First-principles data

Within AM05, MgCdZnSe3 [Imm2, orthorhombic] is found to have a unit cell volume of 309.5 Å³ and a number of atoms in the cell of 12.
Rb2PaTaSe6 [P-6m2, hexagonal] was studied in r2SCAN, where its unit cell volume (20 atoms) equals 630.2 Å³ and its volume per atom equals 31.51 Å³.